{"formula": "Al(110)–1L MoTe2 interface", "xc": "r2SCAN+rVV10", "unrelaxed work of adhesion [J m⁻²]": 0.575, "interface distance d [Å]": 2.814, "WF of the contact [eV]": 4.007}
{"formula": "Ti(10-11)–1L α-In2Se3 (tetrahedral In down) interface", "xc": "r2SCAN+rVV10", "remark": "the sheet didn't stay whole", "unrelaxed work of adhesion [J m⁻²]": 6.031, "interface distance d [Å]": 1.294, "WF of the contact [eV]": 4.006, "vacuum level shift on adding the 2D layer [eV]": 1.332}
{"formula": "monolayer WSSe (S side down) on PdTe2", "xc": "r2SCAN+rVV10", "unrelaxed work of adhesion [J m⁻²]": 0.283, "interface distance d [Å]": 3.436, "WF of the contact [eV]": 4.796, "vacuum level shift on adding the 2D layer [eV]": -0.683}
{"formula": "monolayer PdS2 on Pt(110)", "xc": "r2SCAN+rVV10", "remark": "the sheet didn't stay whole", "unrelaxed work of adhesion [J m⁻²]": 2.073, "interface distance d [Å]": 2.038, "WF of the contact [eV]": 5.377, "vacuum level shift on adding the 2D layer [eV]": -0.412}
{"formula": "monolayer Sb2Te3 on 1T-TaSe2", "xc": "r2SCAN+rVV10", "unrelaxed work of adhesion [J m⁻²]": 0.293, "interface distance d [Å]": 3.38, "WF of the contact [eV]": 4.85}
{"formula": "W(111)–1L α-In2Se3 (octahedral In down) interface", "xc": "r2SCAN+rVV10", "remark": "the sheet didn't stay whole", "unrelaxed work of adhesion [J m⁻²]": 4.14, "interface distance d [Å]": 1.68, "WF of the contact [eV]": 4.26, "vacuum level shift on adding the 2D layer [eV]": -0.172}
{"formula": "Al(110)–1L Sb2Te3 interface", "xc": "r2SCAN+rVV10", "unrelaxed work of adhesion [J m⁻²]": 0.748, "interface distance d [Å]": 2.52, "WF of the contact [eV]": 4.11}
{"formula": "TaN(110)–1L MoSe2 interface", "xc": "r2SCAN+rVV10", "unrelaxed work of adhesion [J m⁻²]": 1.434, "interface distance d [Å]": 2.569, "WF of the contact [eV]": 4.380, "vacuum level shift on adding the 2D layer [eV]": -0.008}
{"formula": "W(111)–1L GaTe interface", "xc": "r2SCAN+rVV10", "remark": "the sheet didn't stay whole", "unrelaxed work of adhesion [J m⁻²]": 2.94, "interface distance d [Å]": 1.84, "WF of the contact [eV]": 4.23, "vacuum level shift on adding the 2D layer [eV]": 0.376}
{"formula": "PdTe2–1L MoTe2 interface", "xc": "r2SCAN+rVV10", "unrelaxed work of adhesion [J m⁻²]": 0.287, "interface distance d [Å]": 3.65, "WF of the contact [eV]": 4.80, "vacuum level shift on adding the 2D layer [eV]": -0.257}
{"formula": "Au(110)–1L antimonene interface", "xc": "r2SCAN+rVV10", "unrelaxed work of adhesion [J m⁻²]": 1.09, "interface distance d [Å]": 2.36, "WF of the contact [eV]": 5.06, "vacuum level shift on adding the 2D layer [eV]": -0.803}
{"formula": "monolayer MoTe2 on Ag(111)", "xc": "r2SCAN+rVV10", "unrelaxed work of adhesion [J m⁻²]": 0.785, "interface distance d [Å]": 2.81, "WF of the contact [eV]": 4.30}